DFT results

GGA-PBEsol run on GaBSi₄P₂ (I4̄) finished: unit cell volume = 277.8 Å³, number of formula units Z = 2, volume per atom = 17.36 Å³
r²SCAN run on CdZn₃Se₄ (P4̄3m) finished: unit cell volume = 193.4 Å³, number of formula units Z = 1, volume per atom = 24.17 Å³
DFT-LDA run on CuIn4 (Im-3m) finished: unit cell volume = 227.9 Å³, number of atoms in the cell = 10
WC run on Tl2MnF4 (I4/mmm) finished: unit cell volume (14 atoms) = 236.2 Å³, volume per atom = 16.87 Å³
r²SCAN run on CuMgF₆ (P312) finished: unit cell volume = 87.12 Å³, number of formula units Z = 1, volume per atom = 10.89 Å³
r²SCAN run on Pb₃Se₄ (Pbam) finished: unit cell volume (Z = 2) = 428.0 Å³
r2SCAN+rVV10 run on K₃Tm₂ScSe₆ (C2/m) finished: unit cell volume (Z = 2) = 647.8 Å³
HSE06+D3 run on ZrSe₃ (P2₁/m) finished: unit cell volume = 179.4 Å³, number of formula units Z = 2, volume per atom = 22.43 Å³
r²SCAN run on TiVAl (P6₃/mmc) finished: unit cell volume (Z = 2) = 93.36 Å³
GGA-PBEsol run on CdBe₄S₄Se (R3m) finished: unit cell volume (hexagonal axes) = 493.1 Å³, number of atoms in the cell = 30
PET-OMAD-S (machine-learned potential) run on Li₂MgGa (Fm3̄m) finished: unit cell volume = 260.1 Å³, number of atoms in the cell = 16
rVV10 run on AsSe₄SF (P1) finished: unit cell volume = 175.9 Å³, number of formula units Z = 1
r2SCAN+rVV10 run on Rb₂(NH₂)Cl (Pbcm) finished: unit cell volume (24 atoms) = 468.7 Å³
HSE run on Sr₂ZnO₃ (Cmc2₁) finished: unit cell volume = 412.1 Å³, number of atoms in the cell = 24, volume per atom = 17.17 Å³
HSE run on Cd₂HgSe₂Te (Cm) finished: unit cell volume (12 atoms) = 373.4 Å³
PET-OMat-S (machine-learned potential) run on NaBSe₂ (I4̄2d) finished: unit cell volume = 323.9 Å³, number of atoms in the cell = 16
rev-vdW-DF2 run on TlIrBr₆ (R3̄m) finished: unit cell volume (hexagonal axes) = 846.2 Å³, number of formula units Z = 3
SevenNet-0+D3(BJ) (machine-learned potential) run on WMoSe₄ (C2/m) finished: unit cell volume = 482.4 Å³, number of formula units Z = 4
r2SCAN+rVV10 run on Rb₃YAs₂ (Ibam) finished: unit cell volume = 936.7 Å³, number of formula units Z = 4
r²SCAN run on FeInF₆ (R3̄m) (remark: not the ground state) finished: unit cell volume (hexagonal axes) = 263.0 Å³, number of atoms in the cell = 24
GGA-PBEsol run on La2Ru6SiGe3 (P-6m2) finished: unit cell volume = 203.4 Å³, number of formula units Z = 1
HSE06+D3 run on half-Heusler TiPtSn (F-43m) finished: unit cell volume (Z = 4) = 225.1 Å³, volume per atom = 18.76 Å³
r2SCAN+SOC run on LiAuTe (P63/mmc) finished: unit cell volume = 143.1 Å³, number of formula units Z = 2
GGA-PBEsol run on FePt₂ (I4₁/amd) finished: unit cell volume = 336.6 Å³, number of formula units Z = 8